Computed values

Formula  Space group  Case  Theory  Remark  Result
AsLaS  No. 62  -  r2SCANh  -  formation energy -1.95 eV atom⁻¹
glassy Al2MgO4  -  interstitial carbon atom  HSE06  this method missed its lab check; a learned potential made the glass; only 2 of 6 sites gave a value  std. dev. over sites, vertical level vs. VBM, +2 → +3 0.12 eV; std. dev. over sites, vertical level vs. VBM, +2 → +1 0.16 eV
Gd2InPd2  No. 127  -  r2SCAN  -  In 5s electron count per atom (filled states) 1.2; occupied In 5s band centre relative to EF -5.61 eV; In 5p electron count per atom (filled states) 2.2; occupied In 5p band centre relative to EF -2.09 eV
AuORb(101) surface  No. 139  top layer half a layer of Rb, then O, from the bulk band edges  r2SCAN  -  surface electron affinity χ 0.94 eV
glassy zinc silicon tin oxide (Zn0.75Si0.17Sn0.08O1.25)  -  -  r2SCAN+rVV10  a learned potential made the glass  high-frequency relative permittivity (ε∞) 3.62; static dielectric constant 11.8
B2Co3Ta  No. 194  -  r2SCAN  -  shear modulus 174 GPa; modulus of elasticity 438 GPa
LaP2RhRu  No. 119  -  r2SCAN  -  orbital-resolved DOS at EF for La 5d (eV⁻¹ per La atom) 0.53; orbital-resolved DOS at EF for La 4f (eV⁻¹ per La atom) 0.11; orbital-resolved DOS at EF for Ru 4d (eV⁻¹ per Ru atom) 0.33; orbital-resolved DOS at EF for Rh 4d (eV⁻¹ per Rh atom) 0.21; orbital-resolved DOS at EF for P 3p (eV⁻¹ per P atom) 0.17
B4Fe2Ir3Y2  No. 69  -  r2SCAN  -  calculated E_gap 0.00 eV